Simulation summary

RhYLiSb [F-43m]; HSE06; computed energy gap: 1.0 eV
TiCr2K2S6 [C2/m]; HSE06; computed energy gap: 1.9 eV
NpCr3Na4S8 [R-3m]; HSE06; computed energy gap: 1.1 eV